Computed values

Crystal, Space group, System, Method, Remark, Conduction band minimum below the vacuum level [eV]
MoY6O12(21-34) slab, #148, "terminated by MoY6O12 over MoY6O12, from the bulk band edges", HSE06, -, 2.72
Cd2MgTe3(3 3 -1) slab, #9, "terminated by Cd2MgTe3 over Cd2MgTe3, from the bulk band edges", r²SCAN+rVV10, -, 3.97
SnCa2Se3(0 0 1) slab, #71, "terminated by a half layer of SnSe over CaSe, from the bulk band edges", r²SCAN+rVV10, -, 3.52
ordered W0.4Mo0.6S1.8Se0.2, #8, "2D form, 1-layer", TASK, doubtful, 3.91
columbite-type MgV2O6, Pbcn, "(110) surface, ending in O over O and V, from the bulk band edges", r2SCAN, -, 6.16
Tl2MnF5·H2O, Cmcm, "(100) surface, ending in Tl over F, from the bulk band edges", r²SCAN+U+rVV10, -, 3.99
Ge7Si25, P1, "(-212) surface, ending in Ge2Si14 over Ge5Si11, from the bulk band edges", HSE06, -, 4.13
SnInBiTe4, -, sheet, LDA, doubtful, 5.08
BiCuS2, Pnma, "(100) surface, ending in S over S and Bi2Cu2, from the bulk band edges", HSE06, -, 3.14
RhTe6Br3(02-21) slab, #167, "terminated by 2 Te over Te, from the bulk band edges", r²SCAN+rVV10, -, 4.71
rock-salt CsF(1 0 0) slab, #225, "terminated by CsF over CsF, from the bulk band edges", HSE06, -, -0.40
Sr2AlSbO6, Fm-3m, "(311) surface, ending in half a plane of Sb over SrO3, from the bulk band edges", HSE06, -, 2.02
Ti3La4O12(01-12) slab, #148, "terminated by TiO over O, from the bulk band edges", HSE06, -, 1.79
monoclinic WO2(0 1 0) slab, -, "terminated by O over O and W, from the bulk band edges", r²SCAN+U, -, 4.75
NaCaMn2H2P3O12(0 1 0) slab, #15, "terminated by a half layer of H4O4 over Na, from the bulk band edges", r²SCAN+U, -, 1.62
ordered GeTe0.8S0.2(0 1 0) slab, #44, "terminated by GeTe over GeTe, from the bulk band edges", HSE06, -, 3.87
Al2SiTe(1 1 0) slab, #122, slab thickness = 6.3 Å, HISS, -, 4.91
CdSb2, Pna21, "(010) surface, ending in Cd over Sb and Sb, from the bulk band edges", r²SCAN+rVV10, -, 3.48
Sn2CaO4(1 1 0) slab, #74, "terminated by a half layer of Sn over O, from the bulk band edges", HSE06, -, 2.21
ordered Mg0.5Cd0.25Hg0.25Se(11-20) slab, #156, slab thickness = 4.3 Å, HSEsol, -, 3.47
Li2CN2, I4/mmm, "(100) surface, 5.5 Å film", LDA, -, 1.75
CuMnVO4, Cmcm, "(010) surface, ending in half a plane of O over Cu, V, 2 O, 2 Mn, 2 O, V, Cu and 4 O, from the bulk band edges", r²SCAN+U, -, 4.41
ordered Ga0.4Al0.6As(0 1 0) slab, #8, slab thickness = 8.0 Å, HSE03, -, 3.99
monoclinic wolframite-type WCuO4(1 1 0) slab, #13, "terminated by O over O, from the bulk band edges", r2SCAN, -, 6.76
M'-YTaO4, P2/c, "(11-1) surface, ending in O over 2 O, from the bulk band edges", r2SCAN, -, 2.92